1. Pt8SiB2 (C2/m): r²SCAN optical reflectivity R at 450 nm 55 %, optical reflectivity R at 550 nm 58 %, optical reflectivity R at 633 nm 57 %, optical reflectivity R at 650 nm 57 %
2. Al2CeGe2 (P-3m1): r²SCAN optical reflectivity R at 450 nm 47 %, optical reflectivity R at 550 nm 45 %, optical reflectivity R at 633 nm 44 %, optical reflectivity R at 650 nm 43 %
3. Rh3Ti2Mg (P4/mmm): r²SCAN optical reflectivity R at 450 nm 48 %, optical reflectivity R at 550 nm 46 %, optical reflectivity R at 633 nm 47 %, optical reflectivity R at 650 nm 48 %
4. SnRh4As3 (Imm2): r²SCAN optical reflectivity R at 450 nm 46 %, optical reflectivity R at 550 nm 51 %, optical reflectivity R at 633 nm 52 %, optical reflectivity R at 650 nm 52 %
5. IrCo3 (Cmmm): r²SCAN optical reflectivity R at 450 nm 58 %, optical reflectivity R at 550 nm 63 %, optical reflectivity R at 633 nm 64 %, optical reflectivity R at 650 nm 64 %
6. Au2CuAl (Cm): r²SCAN optical reflectivity R at 450 nm 54 %, optical reflectivity R at 550 nm 64 %, optical reflectivity R at 633 nm 71 %, optical reflectivity R at 650 nm 72 %
7. CaLa2ScSe4 (P2/m): r2SCAN+rVV10 optical reflectivity R at 450 nm 10 %, optical reflectivity R at 550 nm 14 %, optical reflectivity R at 633 nm 21 %, optical reflectivity R at 650 nm 26 %
8. Sn3InAu4Ba2 (P-4m2): r²SCAN optical reflectivity R at 450 nm 50 %, optical reflectivity R at 550 nm 53 %, optical reflectivity R at 633 nm 58 %, optical reflectivity R at 650 nm 58 %
9. RhFeSr2O6 (R-3): r2SCAN+U optical reflectivity R at 450 nm 19 %, optical reflectivity R at 550 nm 19 %, optical reflectivity R at 633 nm 21 %, optical reflectivity R at 650 nm 22 %
10. AlGa2Mg6 (C2/m): r²SCAN optical reflectivity R at 450 nm 86 %, optical reflectivity R at 550 nm 84 %, optical reflectivity R at 633 nm 84 %, optical reflectivity R at 650 nm 85 %
11. Al7Au2Sr3 (R-3m): r²SCAN optical reflectivity R at 450 nm 56 %, optical reflectivity R at 550 nm 59 %, optical reflectivity R at 633 nm 62 %, optical reflectivity R at 650 nm 63 %
12. Ca2PdPt3Al4 (P-4m2): r²SCAN optical reflectivity R at 450 nm 60 %, optical reflectivity R at 550 nm 65 %, optical reflectivity R at 633 nm 71 %, optical reflectivity R at 650 nm 71 %
13. Zr4GaSn (P4/mcc): r²SCAN optical reflectivity R at 450 nm 46 %, optical reflectivity R at 550 nm 49 %, optical reflectivity R at 633 nm 49 %, optical reflectivity R at 650 nm 49 %
14. SnCdLi2 (Fm-3m): r²SCAN optical reflectivity R at 450 nm 77 %, optical reflectivity R at 550 nm 77 %, optical reflectivity R at 633 nm 74 %, optical reflectivity R at 650 nm 72 %
15. Pd5SrAs2 (Immm): r²SCAN optical reflectivity R at 450 nm 45 %, optical reflectivity R at 550 nm 48 %, optical reflectivity R at 633 nm 49 %, optical reflectivity R at 650 nm 49 %
16. Ga2RhNiLa (P4/nmm): r²SCAN optical reflectivity R at 450 nm 55 %, optical reflectivity R at 550 nm 58 %, optical reflectivity R at 633 nm 58 %, optical reflectivity R at 650 nm 58 %
17. Y2Cu3Ga4Al (P-4m2): r²SCAN optical reflectivity R at 450 nm 48 %, optical reflectivity R at 550 nm 52 %, optical reflectivity R at 633 nm 50 %, optical reflectivity R at 650 nm 49 %
18. Ga2Mg (Cmmm): r²SCAN optical reflectivity R at 450 nm 85 %, optical reflectivity R at 550 nm 87 %, optical reflectivity R at 633 nm 86 %, optical reflectivity R at 650 nm 86 %
19. Pt2MgSc2 (P4/mbm): r²SCAN optical reflectivity R at 450 nm 47 %, optical reflectivity R at 550 nm 50 %, optical reflectivity R at 633 nm 61 %, optical reflectivity R at 650 nm 62 %
20. Ag4Au2In3 (P-1): r²SCAN optical reflectivity R at 450 nm 74 %, optical reflectivity R at 550 nm 72 %, optical reflectivity R at 633 nm 76 %, optical reflectivity R at 650 nm 77 %
21. ZnAu5Ca (I-4m2): r²SCAN optical reflectivity R at 450 nm 56 %, optical reflectivity R at 550 nm 71 %, optical reflectivity R at 633 nm 72 %, optical reflectivity R at 650 nm 71 %
22. RhNiMn6 (P4/mmm): r²SCAN optical reflectivity R at 450 nm 56 %, optical reflectivity R at 550 nm 61 %, optical reflectivity R at 633 nm 60 %, optical reflectivity R at 650 nm 59 %
23. Ga2PdBa2 (C2/m): r²SCAN optical reflectivity R at 450 nm 43 %, optical reflectivity R at 550 nm 51 %, optical reflectivity R at 633 nm 56 %, optical reflectivity R at 650 nm 57 %
24. Sn3ZnNb5 (P63/mcm): r²SCAN optical reflectivity R at 450 nm 46 %, optical reflectivity R at 550 nm 48 %, optical reflectivity R at 633 nm 52 %, optical reflectivity R at 650 nm 53 %
25. ZnNiLaN (P4/nmm): r²SCAN optical reflectivity R at 450 nm 44 %, optical reflectivity R at 550 nm 51 %, optical reflectivity R at 633 nm 51 %, optical reflectivity R at 650 nm 51 %
26. BiCuPd4 (C2/m): r²SCAN optical reflectivity R at 450 nm 56 %, optical reflectivity R at 550 nm 58 %, optical reflectivity R at 633 nm 61 %, optical reflectivity R at 650 nm 62 %
27. InAu4Ag4 (I4/mmm): r²SCAN optical reflectivity R at 450 nm 58 %, optical reflectivity R at 550 nm 76 %, optical reflectivity R at 633 nm 87 %, optical reflectivity R at 650 nm 88 %
28. Mg2In (Pnma): r²SCAN optical reflectivity R at 450 nm 85 %, optical reflectivity R at 550 nm 86 %, optical reflectivity R at 633 nm 86 %, optical reflectivity R at 650 nm 86 %
29. SnIrRuSc (F-43m): r²SCAN optical reflectivity R at 450 nm 43 %, optical reflectivity R at 550 nm 47 %, optical reflectivity R at 633 nm 53 %, optical reflectivity R at 650 nm 53 %
30. IrNi2Co2 (C2/m): r²SCAN optical reflectivity R at 450 nm 63 %, optical reflectivity R at 550 nm 64 %, optical reflectivity R at 633 nm 66 %, optical reflectivity R at 650 nm 66 %
31. Ti6C2N (P42/mnm): r²SCAN optical reflectivity R at 450 nm 45 %, optical reflectivity R at 550 nm 45 %, optical reflectivity R at 633 nm 44 %, optical reflectivity R at 650 nm 44 %
32. ZnAuRh (P63/mmc): r²SCAN optical reflectivity R at 450 nm 54 %, optical reflectivity R at 550 nm 59 %, optical reflectivity R at 633 nm 63 %, optical reflectivity R at 650 nm 65 %